Computed values

GFN1-xTB (tight binding) gives wurtzite InN (P63mc) (+3% biaxial strain in the (0001) plane) an E_strained − E_unstrained of 12.46 meV per atom and a direction-averaged in-plane stress σ_ip (positive for tension) of 3.699 GPa.
PBEsol gives hexagonal La₂O₃ (under biaxial strain of +2.4% in the (0001) plane) an E_strained − E_unstrained of 12.25 meV per atom and a direction-averaged in-plane stress σ_ip (positive for tension) of 5.071 GPa.
PBEsol gives BeZnSeTe (R3m) (-3% (0001) biaxial strain, out-of-plane dimension fixed) an E_strained − E_unstrained of 21.98 meV per atom and a direction-averaged in-plane stress σ_ip (positive for tension) of -5.262 GPa.
PBEsol+D3 gives GaAlN2 (P4/mmm) (-1.2% biaxial strain in the (001) plane) an E_strained − E_unstrained of 3.758 meV per atom and a direction-averaged in-plane stress σ_ip (positive for tension) of -5.965 GPa.
GFN1-xTB (tight binding) gives SiSn (P6̄m2) (under biaxial strain of -1.6% in the (0001) plane) an E_strained − E_unstrained of 4.414 meV per atom and a direction-averaged in-plane stress σ_ip (positive for tension) of -1.661 GPa.
PBEsol gives HgZn₃Se₂Te₂ (Pmm2) (under biaxial strain of -1% in the (001) plane) an E_strained − E_unstrained of 1.244 meV per atom and a direction-averaged in-plane stress σ_ip (positive for tension) of -0.645 GPa.
GFN1-xTB (tight binding) gives fluorite-type CoSi₂ (-1% [001] uniaxial strain) an E_strained − E_unstrained of 0.418 meV per atom and a uniaxial stress (+ tensile, − compressive) of -1.016 GPa.
rigid-ion Morse (force field) predicts that MgZn₂O₃ (I4̄m2) (under biaxial strain of -1% in the (100) plane) has an E_strained − E_unstrained of 1.517 meV per atom and a direction-averaged in-plane stress σ_ip (positive for tension) of -2.036 GPa.